Computed values

## Ba$_2$TiRuO$_6$ [P4/mmm], P4/mmm order with 67% unlike pairs
HSE06 results
remark: doubtful: it includes the strain energy of another functional's geometry
ΔE relative to the Fm$\bar{3}$m configuration: 69.23 meV per atom